Task: estimate the r2SCAN result for LuPa2O6 (No. 71).
Answer: Pa 5f PDOS per atom integrated over occupied states 1.6, band center ε_5f − EF of occupied Pa states -3.97 eV, O 2p PDOS per atom integrated over occupied states 4.7 and band center ε_2p − EF of occupied O states -5.72 eV

Q: What does r2SCAN give for CaThSi2O7 (No. 5)?
A: The Th 6d PDOS per atom integrated over occupied states is 1.3, the DOS-weighted average of E − E_VBM over occupied Th 6d states is -2.88 eV, the Th 5f PDOS per atom integrated over occupied states is 0.6, the DOS-weighted average of E − E_VBM over occupied Th 5f states is -1.60 eV, the Si 3p PDOS per atom integrated over occupied states is 0.9 and the DOS-weighted average of E − E_VBM over occupied Si 3p states is -3.66 eV.

Q: What does r2SCAN+rVV10 give for BaCeCuTeSe2 (No. 63)?
A: The Ba 5p PDOS per atom integrated over occupied states is 6.0, the DOS-weighted average of E − E_VBM over occupied Ba 5p states is -13.86 eV, the Ce 5d PDOS per atom integrated over occupied states is 1.9, the Ce 4f PDOS per atom integrated over occupied states is 1.3, the DOS-weighted average of E − E_VBM over occupied Ce 4f states is -0.20 eV and the Cu 3d PDOS per atom integrated over occupied states is 9.8.

Task: estimate the r2SCAN result for La6RuIr2Au (No. 146).
Answer: La 5d PDOS per atom integrated over occupied states 2.0, band center ε_5d − EF of occupied La states -2.13 eV, La 4f PDOS per atom integrated over occupied states 0.2, band center ε_4f − EF of occupied La states -2.05 eV, Ru 4d PDOS per atom integrated over occupied states 7.4 and band center ε_4d − EF of occupied Ru states -1.99 eV

Task: estimate the r2SCAN result for SbP2O6F (C2/c).
Answer: O 2p PDOS per atom integrated over occupied states 5.0, DOS-weighted average of E − E_VBM over occupied O 2p states -3.69 eV, F 2p PDOS per atom integrated over occupied states 5.6 and DOS-weighted average of E − E_VBM over occupied F 2p states -3.25 eV

Task: estimate the r2SCAN+rVV10 result for Ca(OH)I·4H2O (P-1).
Answer: O 2p PDOS per atom integrated over occupied states 5.1, DOS-weighted average of E − E_VBM over occupied O 2p states -5.18 eV, H 1s PDOS per atom integrated over occupied states 0.4, DOS-weighted average of E − E_VBM over occupied H 1s states -8.06 eV, I 5p PDOS per atom integrated over occupied states 5.6 and DOS-weighted average of E − E_VBM over occupied I 5p states -1.11 eV

Q: What does r2SCAN give for La2Pd3Al2 (No. 63)?
A: The Al 3p PDOS per atom integrated over occupied states is 2.1 and the band center ε_3p − EF of occupied Al states is -2.73 eV.

Task: estimate the r2SCAN result for Cs3RbTl2F6 (C2/m).
Answer: Cs 5p PDOS per atom integrated over occupied states 5.9, DOS-weighted average of E − E_VBM over occupied Cs 5p states -6.43 eV, Rb 4p PDOS per atom integrated over occupied states 6.0, DOS-weighted average of E − E_VBM over occupied Rb 4p states -8.58 eV, Tl 6s PDOS per atom integrated over occupied states 1.8 and DOS-weighted average of E − E_VBM over occupied Tl 6s states -2.51 eV

Task: estimate the r2SCAN result for Ni2RhZn3 (No. 65).
Answer: Ni 3d PDOS per atom integrated over occupied states 9.1, band center ε_3d − EF of occupied Ni states -1.67 eV, Rh 4d PDOS per atom integrated over occupied states 8.8, band center ε_4d − EF of occupied Rh states -2.41 eV, Zn 3d PDOS per atom integrated over occupied states 10 and band center ε_3d − EF of occupied Zn states -7.25 eV

Q: What does r2SCAN give for Sc2FeGeC (No. 123)?
A: The Ge 4p PDOS per atom integrated over occupied states is 3.3, the band center ε_4p − EF of occupied Ge states is -2.65 eV, the C 2p PDOS per atom integrated over occupied states is 3.6 and the band center ε_2p − EF of occupied C states is -3.61 eV.

Q: What does r2SCAN give for Sc2MnNi9 (No. 123)?
A: The Sc 3d PDOS per atom integrated over occupied states is 2.1, the band center ε_3d − EF of occupied Sc states is -2.59 eV, the Mn 3d PDOS per atom integrated over occupied states is 5.7, the band center ε_3d − EF of occupied Mn states is -2.56 eV, the Ni 3d PDOS per atom integrated over occupied states is 8.8 and the band center ε_3d − EF of occupied Ni states is -1.98 eV.

Task: estimate the r2SCAN result for Ba3Mg4Ge4 (No. 71).
Answer: Ba 5p PDOS per atom integrated over occupied states 6.0, band center ε_5p − EF of occupied Ba states -13.77 eV, Ge 4s PDOS per atom integrated over occupied states 1.7, band center ε_4s − EF of occupied Ge states -8.18 eV, Ge 4p PDOS per atom integrated over occupied states 4.2 and band center ε_4p − EF of occupied Ge states -1.98 eV